Simulation summary

When Cu2SiO4 (I41/a, No. 88) is calculated with a test of r2SCAN's magnetic order (no splitting calculated), the mean AM spin splitting at the HSE06 level is 0.000 eV.